copper gallium sulfide [Pmm2] by GGA-PBEsol → cell volume (Z = 1) 73.07 Å³
zirconium triselenide [P2_1/m] by GGA-PBE → volume of the unit cell (Z = 2) 212.6 Å³, volume per atom 26.57 Å³
Ti2S3Se [P3m1] by rev-vdW-DF2 → volume of the conventional unit cell 116.5 Å³, number of formula units Z 1, volume per atom 19.42 Å³
D03 YMg3 [Fm-3m] by r²SCAN → cell volume V 389.4 Å³, number of atoms in the cell 16, volume per atom 24.34 Å³
TlBi(IO3)4 [P2_12_12] by r²SCAN+rVV10 → unit-cell volume 559.4 Å³, number of atoms in the cell 36
Rb4OsN3 [P-1] by r²SCAN+rVV10 → unit cell volume 392.0 Å³, number of atoms in the cell 16
In5AlSb6 [Immm] by PET-OMat-S (machine-learned potential) → unit cell volume 672.4 Å³, number of atoms in the cell 24, volume per atom 28.02 Å³
ordered In0.5Ga0.5S0.75Te0.25 [Cm] by rVV10 → cell volume V (16 atoms) 432.6 Å³
TlNbO4 [P2_12_12] by r²SCAN → unit cell volume (12 atoms) 155.4 Å³
Cs3NiO2(O2)2 [P1] by r²SCAN+U → unit cell volume 459.6 Å³, number of formula units Z 2
CO2 [Pbcn] by r²SCAN+D3(BJ)-ATM → unit-cell volume 172.6 Å³, number of formula units Z 4
Ni2GaSi3 [C222_1] by r²SCAN → conventional cell volume 312.0 Å³, number of atoms in the cell 24